{"compound": "Ba2Ir7O18", "space_group": "P-1", "method": "r2SCAN meta-GGA", "total spin moment [μB per formula unit]": 0.00}
{"compound": "AlNi5", "space_group": "P-62m", "method": "HSE06 hybrid DFT", "total spin moment [μB per formula unit]": 3.18}
{"compound": "K4MnCl6", "space_group": "R-3c", "method": "r2SCAN+U+rVV10", "remark": "the magnetic order is undecided", "total spin moment [μB per formula unit]": 0.00}
{"compound": "TaLuPbCaO6", "space_group": "P2_1", "method": "r2SCAN meta-GGA", "total spin moment [μB per formula unit]": 0.00}
{"compound": "EuPt4B", "space_group": "P6/mmm", "method": "PBE+U", "total spin moment [μB per formula unit]": 6.94}
{"compound": "AlRe2Li", "space_group": "F-43m", "method": "r2SCAN meta-GGA", "total spin moment [μB per formula unit]": 0.00}
{"compound": "Mg4Te3Se", "space_group": "Pmn2_1", "method": "r2SCAN+rVV10", "total spin moment [μB per formula unit]": 0.00}
{"compound": "TlSbS2", "space_group": "P-1", "method": "r2SCAN+rVV10", "total spin moment [μB per formula unit]": 0.00}
{"compound": "ZrBaNa2S4", "space_group": "I-42d", "method": "r2SCAN meta-GGA", "total spin moment [μB per formula unit]": 0.00}
{"compound": "Al2Co2RhIrTi2", "space_group": "P-4m2", "method": "DFT (PBEsol)", "total spin moment [μB per formula unit]": 1.85}
{"compound": "AlZnLiTeO6", "space_group": "Pna2_1", "method": "r2SCAN meta-GGA", "total spin moment [μB per formula unit]": 0.00}
{"compound": "KMo2Mn2O10", "space_group": "C2/m", "method": "PBE+U", "remark": "another spin order may be lower", "total spin moment [μB per formula unit]": 7.01}
{"compound": "Al2Sc2Si11C11O6", "space_group": "P3m1", "method": "r2SCAN+rVV10", "total spin moment [μB per formula unit]": 0.00}
{"compound": "ScHf5C6", "space_group": "C2/m", "method": "r2SCAN meta-GGA", "total spin moment [μB per formula unit]": 0.00}
{"compound": "FeNi", "space_group": "Pm-3m", "method": "PW91", "total spin moment [μB per formula unit]": 3.36}
{"compound": "SrBa4O5", "space_group": "I4/m", "method": "r2SCAN meta-GGA", "total spin moment [μB per formula unit]": 0.00}
{"compound": "post-perovskite IrNaO3", "method": "r2SCAN+rVV10", "remark": "the magnetic order is undecided", "total spin moment [μB per formula unit]": 0.1}
{"compound": "PdMg", "space_group": "P4/mmm", "method": "DFT (PBE)", "total spin moment [μB per formula unit]": 0.00}
{"compound": "ScTiNi2Sn2", "space_group": "R3m", "method": "r2SCAN+rVV10", "total spin moment [μB per formula unit]": 0.00}
{"compound": "Al3Co5", "space_group": "P3m1", "method": "DFT-LDA", "remark": "another spin order may be lower", "total spin moment [μB per formula unit]": 5.27}
{"compound": "NiCo3Pt", "space_group": "Cm", "method": "DFT (PBEsol)", "remark": "another spin order may be lower", "total spin moment [μB per formula unit]": 5.98}
{"compound": "AgIrS2", "space_group": "R-3m", "method": "r2SCANh", "total spin moment [μB per formula unit]": 0.00}
{"compound": "Co3Ru", "space_group": "P-6m2", "method": "OFR2", "remark": "other calculations of this phase find no net moment", "total spin moment [μB per formula unit]": 4.26}
{"compound": "Lu2CaH6", "space_group": "I4/mmm", "method": "r2SCAN meta-GGA", "total spin moment [μB per formula unit]": 0.00}